HfMn3 [P3m1]; r2SCAN meta-GGA; total magnetic moment per formula unit 0.00 μB
RbFeZr2O6 [Amm2]; DFT (PBE) (remark: not the ground state); total magnetic moment per formula unit 5.0 μB
orthorhombic As3 Rb2 Rh4 Si1 [Amm2, no. 38]; r2SCAN meta-GGA; total magnetic moment per formula unit 0.00 μB
orthorhombic Ba5 I2 Tl2 [Cmce, no. 64]; r2SCAN+rVV10; total magnetic moment per formula unit 0.00 μB
Li3SbS4 [Pmn21]; rev-vdW-DF2; total magnetic moment per formula unit 0.00 μB
KLi5O3 [P4/nmm]; r2SCAN+rVV10; total magnetic moment per formula unit 0.00 μB
hexagonal Na₂Se₂ (sodium diselenide) [P6₃/mmc, no. 194]; r2SCAN+rVV10; total magnetic moment per formula unit 0.00 μB
triclinic Al2 Li1 Mg2 O48 Rb1 Si16 V4 [P-1, no. 2]; r2SCAN meta-GGA; total magnetic moment per formula unit 0.00 μB
rhombohedral Mo13 Nb3 [R-3m, no. 166]; r2SCAN meta-GGA; total magnetic moment per formula unit 0.00 μB
trigonal Sb2 Sr1 Zn2 [P-3m1, no. 164]; r2SCAN+rVV10; total magnetic moment per formula unit 0.00 μB
tetragonal Pb15 Rh1 S32 [I4, no. 79]; HSE06 hybrid DFT; total magnetic moment per formula unit 0.50 μB
orthorhombic Lu2 Se4 Sr1 [Pnma, no. 62]; r2SCAN meta-GGA; total magnetic moment per formula unit 0.00 μB
trigonal Ba1 Mn1 Na2 O8 P2 [P-3m1, no. 164]; r2SCAN+U; total magnetic moment per formula unit 0.00 μB
(C6H2O2Cl2)(Br2) [P-1]; r2SCAN+D4; total magnetic moment per formula unit 0.00 μB
rutile manganese difluoride; r2SCAN+U; total magnetic moment per formula unit 0.00 μB
orthorhombic O17 Pb15 Ti1 [Pmm2, no. 25]; r2SCAN+rVV10; total magnetic moment per formula unit 0.00 μB
tetragonal F11 In1 Li1 Mn2 Rb3 [P4/nmm, no. 129]; r2SCAN+U (remark: the magnetic order is undecided); total magnetic moment per formula unit 0.00 μB
triclinic Ir1 Mo3 O12 [P1, no. 1]; r2SCAN+U; total magnetic moment per formula unit 0.00 μB
orthorhombic KBr₃ (potassium tribromide) [Pnnm, no. 58]; r2SCAN+rVV10; total magnetic moment per formula unit 0.00 μB
tetragonal Co1 Cu2 Sc3 [P4/mmm, no. 123]; r2SCAN meta-GGA; total magnetic moment per formula unit 0.37 μB
monoclinic Al1 Cl4 Mo1 O1 [C2/m, no. 12]; r2SCAN meta-GGA (remark: doubtful; another spin order may be lower); total magnetic moment per formula unit 0.82 μB
La2FeO6 [P-1]; r2SCAN meta-GGA; total magnetic moment per formula unit 0.00 μB
monoclinic Ag7 Cd16 Ga8 S32 Tl1 [Cm, no. 8]; r2SCANh; total magnetic moment per formula unit 0.00 μB
hexagonal Co7 P4 [P-6m2, no. 187]; r2SCAN meta-GGA; total magnetic moment per formula unit 0.00 μB